Task: estimate the PET-OMat-S (machine-learned potential) result for Mn3Pd4 (C2/m) (remark: not the ground state).
Answer: conventional cell volume (Z = 2) 213.4 Å³

Q: What does HSE06 give for MgAgSe2O6 (C2/m)?
A: The conventional cell volume is 299.6 Å³, the number of formula units Z is 2 and the volume per atom is 14.98 Å³.

Q: What does r²SCAN give for Zr4NbZn3 (P4/mmm)?
A: The conventional cell volume (8 atoms) is 151.6 Å³ and the volume per atom is 18.95 Å³.

Task: estimate the r²SCAN result for YScNb2N4 (P-3m1).
Answer: conventional cell volume (Z = 1) 91.76 Å³ and volume per atom 11.47 Å³

Task: estimate the GGA-PBEsol result for K3RbAu2Sb2 (Pm).
Answer: conventional cell volume 269.3 Å³ and number of atoms in the cell 8

Task: estimate the r²SCAN result for PtPd (I41/amd).
Answer: conventional cell volume (Z = 4) 120.5 Å³

Q: What does MACE-MPA-0 (machine-learned potential) give for Hg4SSe3 (Cm)?
A: The conventional cell volume (16 atoms) is 481.1 Å³ and the volume per atom is 30.07 Å³.

Q: What does MACE-MPA-0 (machine-learned potential) give for YCuOS (Pmm2)?
A: The conventional cell volume is 68.91 Å³ and the number of atoms in the cell is 4.

Q: What does r²SCAN give for cotunnite-type tantalum oxide nitride?
A: The conventional cell volume (12 atoms) is 109.8 Å³.

Task: estimate the r²SCAN result for Na2Nb3O6 (P-62m).
Answer: conventional cell volume (11 atoms) 135.1 Å³

Task: estimate the r²SCAN result for In2GeS (Fdd2).
Answer: conventional cell volume (32 atoms) 889.6 Å³ and volume per atom 27.80 Å³

Q: What does GGA-PBEsol give for AlRu (P63/mmc)?
A: The conventional cell volume (4 atoms) is 54.89 Å³.